{"formula": "monoclinic CoMg2Y2", "sg": "C2/c", "xc": "r2SCAN", "calculated band gap [eV]": 0.00}
{"formula": "6H-perovskite Ir2MgBa3O9", "xc": "r2SCAN", "vibrational free energy (50 K) [meV/atom]": 56, "vibrational free energy (100 K) [meV/atom]": 53, "vibrational free energy (200 K) [meV/atom]": 41, "vibrational free energy (298 K) [meV/atom]": 21, "vibrational free energy (600 K) [meV/atom]": -80, "vibrational free energy (1000 K) [meV/atom]": -270}
{"formula": "cubic SnCo7", "sg": "Fm-3m", "xc": "optB86b-vdW", "remark": "doubtful: it includes the strain energy of another functional's geometry", "formation energy [eV per atom]": 0.13}
{"formula": "trigonal CoNiSrF6", "sg": "P-31c", "xc": "r2SCAN+U", "bulk modulus [GPa]": 77}
{"formula": "hexagonal GaTi2Zr2C3", "sg": "P6_3/mmc", "xc": "r2SCAN", "bulk modulus [GPa]": 172}
{"formula": "NbNi4Ga", "sg": "C2/m", "xc": "r2SCAN", "electrons per atom (filled shells, Ga 4p)": 2.6, "band centre from the Fermi level (filled shells, Ga 4p) [eV]": -3.95}
{"formula": "triclinic C12H10Cl2N6O8", "sg": "P-1", "xc": "r2SCAN+rVV10 shifted to the HSE06 gap", "refractive index at long wavelengths": 1.77, "electronic permittivity": 3.14, "refractive index at 589 nm": 1.83, "birefringence at long wavelengths": 0.429, "birefringence at 589 nm": 0.497, "Abbe number": 15}
{"formula": "orthorhombic AlZr5Sc2", "sg": "Amm2", "xc": "r2SCAN", "states at the Fermi level [per eV per atom]": 1.00}